DFT results

At the DFT-PBEsol level, monoclinic Se3 Ta2 (space group P2<sub>1</sub>/m) ((100)-plane biaxial strain: +2.4%, cell clamped out of plane) shows a density of electronic states g(E) within roughly 0.2 eV on either side of the Fermi level of 0.445 states/eV per atom, an elastic strain energy of 14.82 meV atom⁻¹ and a mean in-plane stress (negative in compression) of 4.733 GPa.

According to DFT-PBEsol, rhombohedral dihafnium nitride (space group R-3m) has a density of electronic states g(E) within roughly 0.2 eV on either side of the Fermi level of 0.682 states/eV per atom, a mean carrier speed at the Fermi energy of 4.054 10⁵ m/s, a Hill shear modulus of 42.11 GPa, a modulus of elasticity (Hill average) of 117.3 GPa, a C11 of 332.9 GPa and a C12 of 109.1 GPa.